Simulation summary

formula; case; functional; remark; result
amorphous Hf18.18Si18.18N18.18O45.45 (at.%); H in an interstitial position, site-averaged, electron reservoir at the VBM and atomic reservoir of H2 molecules; r²SCAN; "the same calculation in HSE06 failed its lab check in oxides; a learned potential made the glass"; "ΔHf of the defect, charge state +1 -1.76 eV; ΔHf of the defect, charge state 0 1.17 eV; ΔHf of the defect, charge state -1 2.64 eV"
amorphous Si36.36N18.18O45.45 (at.%); substitutional Sn on the Si site, site-averaged, EF at VBM, referenced to α-Sn (grey) and elemental Si; r²SCAN; "the same calculation in HSE06 failed its lab check in oxides; a learned potential made the glass"; "ΔHf of the defect, charge state +1 4.78 eV; ΔHf of the defect, charge state 0 4.43 eV; ΔHf of the defect, charge state -1 7.12 eV; ΔHf of the defect, charge state -2 9.67 eV"
amorphous In40O60 (at.%); substitutional Pt on the In site, site-averaged, EF at VBM, μ from fcc Pt and tetragonal In; r²SCAN; "the same calculation in HSE06 failed its lab check; a learned potential made the glass"; "ΔHf of the defect, charge state +1 2.06 eV; ΔHf of the defect, charge state 0 4.03 eV; ΔHf of the defect, charge state -1 5.51 eV"
amorphous Si40N40O20 (at.%); substitutional H on the O site, site-averaged, electron reservoir at the VBM and atomic reservoirs of H2 and O2 molecules; r²SCAN; "the same calculation in HSE06 failed its lab check in oxides; a learned potential made the glass"; "ΔHf of the defect, charge state +1 4.16 eV; ΔHf of the defect, charge state 0 6.07 eV; ΔHf of the defect, charge state -1 7.75 eV"
amorphous N57.14Si42.86; substitutional Ir on the Si site, averaged over sites, Fermi level at the valence band maximum, referenced to fcc Ir and bulk elemental Si; r²SCAN; "the same calculation in HSE06 failed its lab check in oxides; a learned potential made the glass"; "ΔHf of the defect, charge state +1 5.67 eV; ΔHf of the defect, charge state 0 6.05 eV; ΔHf of the defect, charge state -1 7.23 eV; ΔHf of the defect, charge state -2 9.48 eV; ΔHf of the defect, charge state -3 12.11 eV"
amorphous ZnSnO3; interstitial Li, mean over sites, Fermi level at the valence band's top, against bcc Li; r²SCAN; "the same calculation in HSE06 failed its lab check; a learned potential made the glass"; ΔHf of the defect, charge state +1 -3.70 eV
Al2O3 (aluminum oxide); neutral vacant O site (on the site with bonds of Al 1.75, Al 1.75, Al 1.87 Å), θ-phase, net charge 0; RPA+ on HSE06's orbitals; this method missed its lab check; energy of formation taking half the total energy of an isolated O2 molecule as the reference 6.80 eV